CuTiO3 [P-1, no. 2] | HSE06 | high-frequency relative permittivity 5.16 | index of refraction (n) 2.27 | n_max − n_min 0.284 | optical reflectivity at photon energies below E_g 0.151 | electronic dipole polarizability 7.30 Å³ per formula unit
Sn3TeS8 [R-3m, no. 166] | HSE06 | high-frequency relative permittivity 7.87 | index of refraction (n) 2.81 | n_max − n_min 0.827 | optical reflectivity at photon energies below E_g 0.225 | electronic dipole polarizability 47.3 Å³ per formula unit
Cu2SiSe2S [Cmc21, no. 36] | B3LYP | high-frequency relative permittivity 7.20 | frequency of the lowest-lying optic mode at the zone centre 55 cm⁻¹ | highest optical phonon frequency for q → 0 including the nonanalytic term 462 cm⁻¹
SnV3O8 [P1] | PBEsol+U | high-frequency relative permittivity 8.87 | ionic permittivity 17.2 | index of refraction (n) 2.98 | n_max − n_min 0.299 | optical reflectivity at photon energies below E_g 0.247 | electronic dipole polarizability 21.4 Å³ per formula unit
Ag3Sc(PO4)2 [C2/m, no. 12] | HSE06 | high-frequency relative permittivity 3.47 | index of refraction (n) 1.86 | n_max − n_min 0.075 | optical reflectivity at photon energies below E_g 0.091 | electronic dipole polarizability 19.1 Å³ per formula unit
SrPdF4 [I4/mcm] | HSE06 | high-frequency relative permittivity 2.46 | index of refraction (n) 1.57 | n_max − n_min 0.044 | optical reflectivity at photon energies below E_g 0.049 | electronic dipole polarizability 7.08 Å³ per formula unit
LaScO2S [P4mm, no. 99] | r²SCAN | high-frequency relative permittivity 4.67 | ionic permittivity 8.86 | index of refraction (n) 2.16 | n_max − n_min 0.028 | optical reflectivity at photon energies below E_g 0.135 | electronic dipole polarizability 12.1 Å³ per formula unit
Sr2NbWN5 [Cmc21, no. 36] | r²SCAN | high-frequency relative permittivity 6.23 | ionic permittivity 16.9 | index of refraction (n) 2.50 | n_max − n_min 0.564 | optical reflectivity at photon energies below E_g 0.183 | electronic dipole polarizability 20.6 Å³ per formula unit
Na5Zr2F13 [C2/m, no. 12] | r²SCAN | high-frequency relative permittivity 2.05 | ionic permittivity 4.57 | index of refraction (n) 1.43 | n_max − n_min 0.010 | optical reflectivity at photon energies below E_g 0.032 | electronic dipole polarizability 16.4 Å³ per formula unit
Mg(HSO4)2 [P21/c, no. 14] | r²SCAN | high-frequency relative permittivity 2.30 | ionic permittivity 2.32 | index of refraction (n) 1.52 | n_max − n_min 0.049 | optical reflectivity at photon energies below E_g 0.042 | electronic dipole polarizability 10.5 Å³ per formula unit
Ba2V2O7 [P-1, no. 2] | HSE06 | high-frequency relative permittivity 3.27 | index of refraction (n) 1.81 | n_max − n_min 0.049 | optical reflectivity at photon energies below E_g 0.083 | electronic dipole polarizability 18.6 Å³ per formula unit
SrLaCuTe2Se [Cmcm, no. 63] | HSE06 | high-frequency relative permittivity 7.43 | index of refraction (n) 2.73 | n_max − n_min 0.074 | optical reflectivity at photon energies below E_g 0.215 | electronic dipole polarizability 28.5 Å³ per formula unit
La3Al5O12 [Ia-3d] | r²SCAN | high-frequency relative permittivity 3.56 | ionic permittivity 8.75 | index of refraction (n) 1.89 | n_max − n_min 0.000 | optical reflectivity at photon energies below E_g 0.094 | electronic dipole polarizability 26.2 Å³ per formula unit
BaSrTaN3 [C2/c] | r²SCAN (remark: has imaginary modes) | high-frequency relative permittivity 6.39 | index of refraction (n) 2.53 | n_max − n_min 0.296 | optical reflectivity at photon energies below E_g 0.188 | electronic dipole polarizability 16.1 Å³ per formula unit | wavenumber of the highest-lying longitudinal polar phonon 799 cm⁻¹
BaSnGe3O9 [P-6c2, no. 188] | HSE06 | high-frequency relative permittivity 2.92 | index of refraction (n) 1.71 | n_max − n_min 0.005 | optical reflectivity at photon energies below E_g 0.068 | electronic dipole polarizability 19.9 Å³ per formula unit
MgTi2O5 [P21] | r²SCAN | high-frequency relative permittivity 4.67 | ionic permittivity 18.2 | index of refraction (n) 2.16 | n_max − n_min 0.089 | optical reflectivity at photon energies below E_g 0.135 | electronic dipole polarizability 11.9 Å³ per formula unit; vs observed: MgTi2O5 (Cmcm): refractive index 2.23 (at 589 nm, greatest principal value)